CsNa2BN2 in #139 (gap: own, wavelength: 450, height: 90) was studied in MPB, on r2SCAN with the gap of HSE06, where its min. pitch of two adjacent waveguides operating at 450 nm equals 826 nm.